Simulation summary

BaMn(SeO4)2 (R-3) by r2SCAN+U → electron effective mass 0.53 m_e
AuCl3 (P21/c), +1% biaxial strain in the (001) plane by rev-vdW-DF2 → electron effective mass 1.77 m_e
FrCl (Pm-3m) by r2SCAN+rVV10 → electron effective mass 0.30 m_e
trigonal F6InLiTl (P312) by r²SCAN → electron effective mass 1.90 m_e
BeCdSn2As4 (I-4) by r²SCAN → electron effective mass 0.05 m_e
trigonal Al3GaInP6Sc (P3) by HSE06 → electron effective mass 0.48 m_e
monoclinic AgGaP2S2Se4 (C2) by optB88-vdW → electron effective mass 0.21 m_e
orthorhombic Ca3GaN3 (Cmce) by r²SCAN → electron effective mass 1.10 m_e
AgInGeS4 (I-4) by r²SCAN → electron effective mass 0.26 m_e
orthorhombic AlCuSe4Sn (Imma) by r²SCAN → electron effective mass 0.23 m_e
triclinic CuF8Na2Y (P-1) by r²SCAN → electron effective mass 19.00 m_e
triclinic C4H4O2 (P-1), under 4 GPa by r2SCAN+D3(BJ) (remark: doubtful) → electron effective mass 2.67 m_e
C8H8Br2O (P21) by r2SCAN+rVV10 → electron effective mass 5.30 m_e
trigonal Br8Co2NaRb3 (P-3m1) by r2SCAN+U+rVV10 → electron effective mass 27.00 m_e
GaB2P3 (Imm2) by MS-PBEl → electron effective mass 0.32 m_e
tetragonal silica (I4/mmm) by r²SCAN → electron effective mass 0.63 m_e [experiment: SiO2 (amorphous): electron mass 0.5 m_e (film, tunnelling effective mass, thermally grown thin oxide, Fowler-Nordheim tunnelling)]